Computed values

1. MgVIr2 (P4/mmm, tetragonal): r2SCAN + SOC V orbital magnetic moment (spin quantization axis along c) 0.062 Bohr magnetons, m_orb(V) for M ∥ a 0.020 Bohr magnetons
2. Ga5As3Se3 (Pmm2, orthorhombic), point defect N_{Se}, site 2h at 0.5 0.35 0.28: HSE06 (remark: further charges may be stable) (+1/0) CTL above the VBM 0.30 eV, (+1/0) CTL below the CBM 1.17 eV, (0/-1) CTL above the VBM 0.39 eV, (0/-1) CTL below the CBM 1.08 eV
3. V2MoRu3 (P4/mmm, tetragonal): MACE-MPA-0 (machine-learned potential) B0 231 GPa
4. Sc4SiTeSe2 (P2/m, monoclinic): r²SCAN Sc 3d PDOS per atom integrated over occupied states 1.9, EF-referenced center of mass of the occupied Sc 3d partial DOS -2.89 eV, Si 3p PDOS per atom integrated over occupied states 3.4, EF-referenced center of mass of the occupied Si 3p partial DOS -2.21 eV, Te 5s PDOS per atom integrated over occupied states 1.7, EF-referenced center of mass of the occupied Te 5s partial DOS -12.72 eV
5. Ba2Pt4InBi3 (P-4m2, tetragonal): r2SCAN+rVV10 In 5p PDOS per atom integrated over occupied states 2.2, Bi 6s PDOS per atom integrated over occupied states 1.8, EF-referenced center of mass of the occupied Bi 6s partial DOS -11.34 eV, Bi 6p PDOS per atom integrated over occupied states 3.5, EF-referenced center of mass of the occupied Bi 6p partial DOS -3.52 eV
6. YbFe2O4 (R-3m, rhombohedral): r²SCAN (remark: 4f moments left out) mean density of states in a window of roughly ±0.2 eV centred on EF 0.243 states/eV per atom, spin polarisation of the electronic states near the Fermi level 68.66 %, largest single-site spin moment (m_max) 4.054 Bohr magnetons
7. BaLaMg2Rh (P4/mmm, tetragonal): r²SCAN abs. cross section per particle volume (small sphere in water, 400–700 nm) 21 μm²/μm³, abs. cross section per particle volume (small sphere in water, 700–1350 nm) 8.3 μm²/μm³
8. C12H14Cl2I4N2Pb (P21/c, monoclinic): r2SCAN+rVV10 minimum nitrogen–hydrogen bond distance d_min 1.03 Å, minimum hydrogen–carbon bond distance d_min 1.08 Å, NN C–C separation 1.38 Å, minimum carbon–chlorine bond distance d_min 1.74 Å, minimum hydrogen–iodine bond distance d_min 2.55 Å, minimum lead–iodine bond distance d_min 3.19 Å